We ran DFT-r2SCAN on magnesium orthosilicate (Mg2SiO4) in Fddd and found that its average atomic basin volume of magnesium from Bader analysis is 5.1 Å³, its average atomic basin volume of silicon from Bader analysis is 2.7 Å³ and its average atomic basin volume of oxygen from Bader analysis is 15.0 Å³.
When Cu3La2Zn6 in P-62m is calculated with DFT-r2SCAN, the average atomic basin volume of lanthanum from Bader analysis is 22.6 Å³, the average atomic basin volume of copper from Bader analysis is 17.9 Å³ and the average atomic basin volume of zinc from Bader analysis is 17.0 Å³.
When PS3Y4 in Cmmm is calculated with DFT-r2SCAN, the average atomic basin volume of yttrium from Bader analysis is 15.2 Å³, the average atomic basin volume of phosphorus from Bader analysis is 29.4 Å³ and the average atomic basin volume of sulfur from Bader analysis is 27.5 Å³.
When Br8CrK3Rb3 in C2/m is calculated with r2SCAN+U+rVV10, the average atomic basin volume of rubidium from Bader analysis is 28.8 Å³, the average atomic basin volume of potassium from Bader analysis is 22.0 Å³, the average atomic basin volume of chromium from Bader analysis is 13.5 Å³ and the average atomic basin volume of bromine from Bader analysis is 43.3 Å³.
We ran DFT-r2SCAN on AgSr3 in P4/mmm and found that its average atomic basin volume of strontium from Bader analysis is 40.2 Å³ and its average atomic basin volume of silver from Bader analysis is 47.5 Å³.
When GaMnMo in I4mm is calculated with DFT-r2SCAN, the average atomic basin volume of molybdenum from Bader analysis is 16.6 Å³, the average atomic basin volume of manganese from Bader analysis is 12.1 Å³ and the average atomic basin volume of gallium from Bader analysis is 14.4 Å³.
When CaSn5 in P6/mmm is calculated with DFT-r2SCAN, the average atomic basin volume of calcium from Bader analysis is 15.4 Å³ and the average atomic basin volume of tin from Bader analysis is 29.6 Å³.
We ran r2SCAN+rVV10 on La6Ge2SbTe3 in C2/m and found that its average atomic basin volume of lanthanum from Bader analysis is 24.4 Å³, its average atomic basin volume of germanium from Bader analysis is 38.4 Å³, its average atomic basin volume of antimony from Bader analysis is 43.0 Å³ and its average atomic basin volume of tellurium from Bader analysis is 43.8 Å³.
When F9Li2Rb3Zn in P-3m1 is calculated with DFT-r2SCAN, the average atomic basin volume of rubidium from Bader analysis is 22.3 Å³, the average atomic basin volume of lithium from Bader analysis is 3.3 Å³, the average atomic basin volume of zinc from Bader analysis is 6.9 Å³ and the average atomic basin volume of fluorine from Bader analysis is 14.6 Å³.
We ran DFT-r2SCAN on P12Ru4Tb in Im-3 and found that its average atomic basin volume of terbium from Bader analysis is 16.1 Å³, its average atomic basin volume of ruthenium from Bader analysis is 15.0 Å³ and its average atomic basin volume of phosphorus from Bader analysis is 15.4 Å³.
When Ca9Ge3N2 in P-3m1 is calculated with DFT-r2SCAN, the average atomic basin volume of calcium from Bader analysis is 15.5 Å³, the average atomic basin volume of germanium from Bader analysis is 50.0 Å³ and the average atomic basin volume of nitrogen from Bader analysis is 18.2 Å³.
When Ge2La3Pd4 in C2/m is calculated with DFT-r2SCAN, the average atomic basin volume of lanthanum from Bader analysis is 22.2 Å³, the average atomic basin volume of palladium from Bader analysis is 23.8 Å³ and the average atomic basin volume of germanium from Bader analysis is 22.3 Å³.
We ran DFT-r2SCAN on GeMgY in I4/mmm and found that its average atomic basin volume of yttrium from Bader analysis is 17.4 Å³, its average atomic basin volume of magnesium from Bader analysis is 8.7 Å³ and its average atomic basin volume of germanium from Bader analysis is 38.5 Å³.
We ran DFT-r2SCAN on Au3Y7 in P6_3mc and found that its average atomic basin volume of yttrium from Bader analysis is 22.7 Å³ and its average atomic basin volume of gold from Bader analysis is 41.1 Å³.
When MgY2Zn2 in P4/mbm is calculated with DFT-r2SCAN, the average atomic basin volume of yttrium from Bader analysis is 18.4 Å³, the average atomic basin volume of magnesium from Bader analysis is 14.0 Å³ and the average atomic basin volume of zinc from Bader analysis is 32.8 Å³.
When In2OSc4 in I4/mmm is calculated with DFT-r2SCAN, the average atomic basin volume of scandium from Bader analysis is 12.7 Å³, the average atomic basin volume of indium from Bader analysis is 39.9 Å³ and the average atomic basin volume of oxygen from Bader analysis is 12.4 Å³.
When potassium tetrafluorogallate (KGaF4) in Cmcm is calculated with DFT-r2SCAN, the average atomic basin volume of potassium from Bader analysis is 19.1 Å³, the average atomic basin volume of gallium from Bader analysis is 6.5 Å³ and the average atomic basin volume of fluorine from Bader analysis is 14.9 Å³.
We ran DFT-r2SCAN on CuFSe in P2/m and found that its average atomic basin volume of copper from Bader analysis is 10.8 Å³, its average atomic basin volume of selenium from Bader analysis is 22.8 Å³ and its average atomic basin volume of fluorine from Bader analysis is 12.8 Å³.
We ran r2SCAN+U on Br2Cu3F6Ge in C2/m and found that its average atomic basin volume of copper from Bader analysis is 13.0 Å³, its average atomic basin volume of germanium from Bader analysis is 5.5 Å³, its average atomic basin volume of bromine from Bader analysis is 28.1 Å³ and its average atomic basin volume of fluorine from Bader analysis is 13.5 Å³.
When Na2Ga2SiS6 in Fdd2 is calculated with DFT-r2SCAN, the average atomic basin volume of sodium from Bader analysis is 10.8 Å³, the average atomic basin volume of gallium from Bader analysis is 12.2 Å³, the average atomic basin volume of silicon from Bader analysis is 5.6 Å³ and the average atomic basin volume of sulfur from Bader analysis is 33.7 Å³.
We ran DFT-r2SCAN on CaGa2 in Imma and found that its average atomic basin volume of calcium from Bader analysis is 14.5 Å³ and its average atomic basin volume of gallium from Bader analysis is 24.2 Å³.
We ran r2SCAN+rVV10 on Bi3Er5 in Pnma and found that its average atomic basin volume of erbium from Bader analysis is 20.5 Å³ and its average atomic basin volume of bismuth from Bader analysis is 40.4 Å³.
We ran DFT-r2SCAN on CInTi2 MAX phase and found that its average atomic basin volume of titanium from Bader analysis is 10.2 Å³, its average atomic basin volume of indium from Bader analysis is 25.9 Å³ and its average atomic basin volume of carbon from Bader analysis is 13.8 Å³.
When Al4AuLa2Pt3 in P-4m2 is calculated with DFT-r2SCAN, the average atomic basin volume of lanthanum from Bader analysis is 21.4 Å³, the average atomic basin volume of platinum from Bader analysis is 32.5 Å³, the average atomic basin volume of gold from Bader analysis is 26.9 Å³ and the average atomic basin volume of aluminum from Bader analysis is 7.8 Å³.
We ran DFT-r2SCAN on Ni2PdY4 in I-42d and found that its average atomic basin volume of yttrium from Bader analysis is 17.3 Å³, its average atomic basin volume of nickel from Bader analysis is 28.7 Å³ and its average atomic basin volume of palladium from Bader analysis is 31.9 Å³.
When Sb2SeBr in R-3m is calculated with r2SCAN+rVV10, the average atomic basin volume of antimony from Bader analysis is 28.9 Å³, the average atomic basin volume of selenium from Bader analysis is 32.6 Å³ and the average atomic basin volume of bromine from Bader analysis is 34.5 Å³.
We ran r2SCAN+U on Br5CuKPu in C2/c and found that its average atomic basin volume of potassium from Bader analysis is 23.7 Å³, its average atomic basin volume of copper from Bader analysis is 16.1 Å³, its average atomic basin volume of plutonium from Bader analysis is 21.8 Å³ and its average atomic basin volume of bromine from Bader analysis is 41.2 Å³.
When Ir4RuTi5 in P4/mmm is calculated with DFT-r2SCAN, the average atomic basin volume of titanium from Bader analysis is 8.9 Å³, the average atomic basin volume of ruthenium from Bader analysis is 19.8 Å³ and the average atomic basin volume of iridium from Bader analysis is 20.9 Å³.
When Mg2Pd2Pt3 in C2/m is calculated with DFT-r2SCAN, the average atomic basin volume of magnesium from Bader analysis is 5.2 Å³, the average atomic basin volume of palladium from Bader analysis is 18.0 Å³ and the average atomic basin volume of platinum from Bader analysis is 20.4 Å³.
We ran DFT-r2SCAN on AcAs2Li2Na in P-3m1 and found that its average atomic basin volume of sodium from Bader analysis is 9.2 Å³, its average atomic basin volume of lithium from Bader analysis is 3.9 Å³, its average atomic basin volume of actinium from Bader analysis is 27.1 Å³ and its average atomic basin volume of arsenic from Bader analysis is 43.4 Å³.
When olivine iron phosphate in Pnma is calculated with r2SCAN+U, the average atomic basin volume of iron from Bader analysis is 7.9 Å³, the average atomic basin volume of phosphorus from Bader analysis is 2.8 Å³ and the average atomic basin volume of oxygen from Bader analysis is 13.9 Å³.
When InRh2Sn in P4/mmm is calculated with DFT-r2SCAN, the average atomic basin volume of rhodium from Bader analysis is 17.8 Å³, the average atomic basin volume of indium from Bader analysis is 14.8 Å³ and the average atomic basin volume of tin from Bader analysis is 16.3 Å³.